DFT results

YSc2In3Se6 (C2/m), Mg at the Y position, at the chemical potential limit most favorable to the defect
functional: r2SCAN+rVV10 with HSE06 band edges
formation energy with Fermi level at valence band top (charge 0): 0.15 eV
formation energy with Fermi level at valence band top (charge -1): 0.15 eV

InAl2As3 (Cc), Mn at the In position, at the chemical potential limit most favorable to the defect
functional: r2SCAN+rVV10 with HSE06 band edges
formation energy with Fermi level at valence band top (charge -1): 1.53 eV
formation energy with Fermi level at valence band top (charge -2): 4.20 eV

Nb3SBr7 (P3m1), S monovacancy, at the chemical potential limit most favorable to the defect
functional: r2SCAN+rVV10 with HSE06 band edges
formation energy with Fermi level at valence band top (charge +2): 2.29 eV
formation energy with Fermi level at valence band top (charge +1): 1.46 eV
formation energy with Fermi level at valence band top (charge 0): 1.95 eV
formation energy with Fermi level at valence band top (charge -1): 3.65 eV

NaBa3TaO6 (R-3c), Ba-on-Na antisite defect, at the chemical potential limit most favorable to the defect
functional: r2SCAN with HSE06 band edges
formation energy with Fermi level at valence band top (charge -1): 6.02 eV

Ba2MgBi2 (Cmc21), Te at the Bi position, 4a position (0, 0.44, 0.79), optimal growth conditions for forming this defect
functional: r2SCAN+rVV10 with HSE06 band edges
remark: further charges may be stable
formation energy with Fermi level at valence band top (charge +1): -0.07 eV
formation energy with Fermi level at valence band top (charge 0): 0.87 eV

calcium metasilicate-walstromite, Ca interstitial, at the chemical potential limit most favorable to the defect
functional: r2SCAN with HSE06 band edges
remark: further charges may be stable
formation energy with Fermi level at valence band top (charge +2): -4.63 eV
formation energy with Fermi level at valence band top (charge 0): 6.28 eV

Rb2TbYO4 (P-3m1), F on O's site, site 2d at 1/3 2/3 0.91, in the growth that favours it most
functional: r2SCAN with HSE06 band edges
remark: further charges may be stable
formation energy with Fermi level at valence band top (charge +1): -2.58 eV

MgGa2SiAs4 (I-42m), P at the Si position, at the chemical potential limit most favorable to the defect
functional: r2SCAN with HSE06 band edges
formation energy with Fermi level at valence band top (charge +1): 0.33 eV
formation energy with Fermi level at valence band top (charge 0): 1.76 eV
formation energy with Fermi level at valence band top (charge -1): 3.21 eV
formation energy with Fermi level at valence band top (charge -2): 5.41 eV

sodium thioarsenite (Na3AsS3) (P213), As-on-Na antisite defect, 4a position (0.31, 0.31, 0.31), optimal growth conditions for forming this defect
functional: r2SCAN with HSE06 band edges
remark: further charges may be stable
formation energy with Fermi level at valence band top (charge +3): -0.87 eV
formation energy with Fermi level at valence band top (charge +2): -1.16 eV
formation energy with Fermi level at valence band top (charge +1): 0.29 eV
formation energy with Fermi level at valence band top (charge 0): 1.74 eV

potassium metatitanate (K2TiO3) (Cmcm), O monovacancy, 8e site at (0.37, 0, 0), most favorable growth conditions for the defect
functional: r2SCAN with HSE06 band edges
remark: further charges may be stable
formation energy with Fermi level at valence band top (charge +2): -5.48 eV
formation energy with Fermi level at valence band top (charge +1): -2.66 eV
formation energy with Fermi level at valence band top (charge 0): 1.00 eV

Hg3ZnS4 (P-43m), Fe at the Zn position, at the chemical potential limit most favorable to the defect
functional: r2SCAN+rVV10 with HSE06 band edges
formation energy with Fermi level at valence band top (charge +1): -0.65 eV
formation energy with Fermi level at valence band top (charge 0): 0.30 eV
formation energy with Fermi level at valence band top (charge -1): 2.20 eV

copper zinc silicon sulfide (Cu2ZnSiS4) (Pmn21), Cu monovacancy, at the chemical potential limit most favorable to the defect
functional: r2SCAN with HSE06 band edges
formation energy with Fermi level at valence band top (charge 0): 0.86 eV
formation energy with Fermi level at valence band top (charge -1): 1.02 eV

MgBeSn2As4 (I-4), Li at the Be position, at the chemical potential limit most favorable to the defect
functional: r2SCAN+rVV10 with HSE06 band edges
formation energy with Fermi level at valence band top (charge 0): 1.01 eV
formation energy with Fermi level at valence band top (charge -1): 1.04 eV

Cu2GaAlTe4 (I-4), Si at the Ga position, at the chemical potential limit most favorable to the defect
functional: r2SCAN+rVV10 with HSE06 band edges
formation energy with Fermi level at valence band top (charge +1): 0.06 eV
formation energy with Fermi level at valence band top (charge 0): 1.18 eV
formation energy with Fermi level at valence band top (charge -1): 2.31 eV

AgAl3As2Se2 (P-4m2), O at the As position, at the chemical potential limit most favorable to the defect
functional: r2SCAN with HSE06 band edges
formation energy with Fermi level at valence band top (charge +1): 2.03 eV
formation energy with Fermi level at valence band top (charge 0): 3.23 eV
formation energy with Fermi level at valence band top (charge -1): 4.53 eV

YSc3O6 (P21/m), F at the O position, 2e site at (0.12, 0.25, 0.96), most favorable growth conditions for the defect
functional: r2SCAN with HSE06 band edges
formation energy with Fermi level at valence band top (charge +1): -3.83 eV
formation energy with Fermi level at valence band top (charge 0): 0.41 eV